DFT results

Compound, Space group, Theory, Sizes of the largest moments within atomic spheres (Pd) [μB]
CsO8PdTc2, C2/m, HSE06 hybrid DFT, 0.66